{"compound": "GaAu₂Ca₅", "space_group": "I4/mcm, tetragonal", "method": "DFT-r2SCAN", "avg. Bader vol. (Ca) [Å^3]": 16.9, "avg. Bader vol. (Au) [Å^3]": 40.5, "avg. Bader vol. (Ga) [Å^3]": 60.5}
{"compound": "amorphous Si75Na25 oxide", "method": "r2SCAN+rVV10", "remark": "a learned potential made the glass", "average Z*(Na) [e]": 1.09, "average Z*(O) [e]": -1.61, "average Z*(Si) [e]": 3.13}
{"compound": "C₆H₁₅BrN₃NaO₃", "space_group": "P31c, trigonal", "method": "r2SCAN+rVV10", "root mean square atomic displacement (Na, ∥ c, 298 K) [angstrom]": 0.136, "u_rms,⊥c(Na, 298 K) [angstrom]": 0.135, "root mean square atomic displacement (C, ∥ c, 298 K) [angstrom]": 0.127, "u_rms,⊥c(C, 298 K) [angstrom]": 0.121, "root mean square atomic displacement (O, ∥ c, 298 K) [angstrom]": 0.134, "u_rms,⊥c(O, 298 K) [angstrom]": 0.135}
{"compound": "Zn₂SrSb₂", "space_group": "P3̄m1, trigonal", "system": "carbon on the antimony site (C(Sb))", "method": "DFT-HSE06", "(0/−1) acceptor level above the valence band [eV]": 0.01, "(0/−1) acceptor level below the conduction band [eV]": 0.36}
{"compound": "Pt₄La₃Ge₄", "space_group": "Immm, orthorhombic", "method": "DFT-r2SCAN", "bare intraband plasma frequency ħω_p [eV]": 3.55, "smallest eigenvalue of the unscreened plasma frequency tensor [eV]": 3.10, "lowest volume plasmon energy E_p [eV]": 13.02, "solar absorptivity of the opaque material [%]": 50, "daylight transmittance of a 10 nm film [%]": 42, "width of the energy range where the principal components of Re ε differ in sign [eV]": 0.00}
{"compound": "Rh₅Ti", "space_group": "Cmmm, orthorhombic", "system": "zirconium on the titanium site (Zr(Ti)), 1 in 6", "method": "DFT-r2SCAN", "unit-cell parameter a [angstrom]": 3.814, "lattice parameter b [angstrom]": 11.54, "c [angstrom]": 3.826, "average distance from the impurity site to the 12 nearest atoms [angstrom]": 2.747, "relative change in mean atomic volume [%]": 1.049}
{"compound": "Ba₂S₃", "space_group": "P1̄, triclinic", "method": "DFT-r2SCAN", "atomic volume [A^3/atom]": 30}
{"compound": "C₇H₇NO₄S", "space_group": "P2₁/c, monoclinic", "method": "r2SCAN+rVV10 shifted to the HSE06 gap", "refractive index n along [010] at λ = 589 nm": 1.67, "589 nm refractive index for polarization 40° off the c-axis": 1.90, "principal refractive index at 589 nm (39° from a)": 1.95}